Ni5Pt6 in P2/m was studied in r2SCAN, where its Bader partial charge averaged over Ni sites equals 0.45 e and its Bader partial charge averaged over Pt sites equals -0.38 e.
Sr3Ni4Sn4 in I-43m was studied in r2SCAN, where its strontium 4d density of states at the Fermi energy per eV per strontium atom equals 0.22, its nickel 3d density of states at the Fermi energy per eV per nickel atom equals 0.21, its tin 5s density of states at the Fermi energy per eV per tin atom equals 0.015 and its tin 5p density of states at the Fermi energy per eV per tin atom equals 0.25.
Within r2SCAN, V6Cr5Mn in Immm is found to have an elastic stiffness constant C11 of 211 GPa, an elastic stiffness constant C12 of 60.0 GPa, an elastic stiffness constant C13 of 121 GPa, an elastic stiffness constant C22 of 271 GPa, an elastic stiffness constant C23 of 60.9 GPa and an elastic stiffness constant C33 of 211 GPa.
Cu(O2)F in C2221 was studied in r²SCAN+rVV10, where its reflectance (λ = 450 nm) equals 59 %, its reflectance (λ = 550 nm) equals 55 %, its reflectance (λ = 633 nm) equals 52 % and its reflectance (λ = 650 nm) equals 51 %.